Calculated properties

At the r2SCAN meta-GGA level, Ga2AlPTe3 (Cm, monoclinic) shows a cell volume of 391.2 Å³, a number of atoms in the cell of 14 and a volume per atom of 27.94 Å³.
According to SCAN, NaMg14Ta (P-6m2, hexagonal) has a cell volume of 353.6 Å³ and a number of formula units Z of 1.
According to HSE06 hybrid DFT, LaRhGe (P-6m2, hexagonal) has a cell volume of 66.30 Å³ and a number of atoms in the cell of 3.
At the r2SCAN meta-GGA level, CdSnP2 (Pna21) shows a cell volume of 408.5 Å³ and a number of atoms in the cell of 16.
At the r2SCANh level, MgHf22MoO24N16 (Pmm2) shows a cell volume of 881.9 Å³ and a number of formula units Z of 1.
According to BLYP, cubic BaZrO3 (Pm-3m) has a cell volume (5 atoms) of 77.85 Å³.
According to DFT (PBEsol), BaSr2S3 (Immm) has a cell volume of 357.5 Å³ and a number of atoms in the cell of 12.
According to HSE06 hybrid DFT, MgSc2ZrO (P4/mmm, tetragonal) has a cell volume (5 atoms) of 89.28 Å³.
According to r2SCAN meta-GGA, SrZnSi (P63/mmc, hexagonal) has a cell volume (6 atoms) of 143.0 Å³.
At the DFT (PBEsol) level, Y4Au3Zn (P4/mmm, tetragonal) shows a cell volume of 177.6 Å³ and a number of atoms in the cell of 8.
At the MACE-MPA-0 (machine-learned potential) level, NaCl shows a cell volume (Z = 4) of 186.5 Å³ and a volume per atom of 23.32 Å³.
According to r2SCAN meta-GGA, Ti2TcCo (Fm-3m, cubic) has a cell volume (16 atoms) of 222.6 Å³.
At the r2SCAN+rVV10 level, MgGa2TiO6 (Pna21) shows a cell volume (Z = 4) of 415.2 Å³.
According to r2SCAN meta-GGA, FeBi2SnO6 (P21/c, monoclinic) has a cell volume of 259.2 Å³, a number of atoms in the cell of 20 and a volume per atom of 12.96 Å³.
According to r2SCAN+U, La4FeO8 (Cmmm, orthorhombic) has a cell volume of 365.0 Å³ and a number of formula units Z of 2.
At the r2SCAN meta-GGA level, CrCo2Ge (P4/mmm, tetragonal) shows a cell volume of 46.45 Å³ and a number of formula units Z of 1.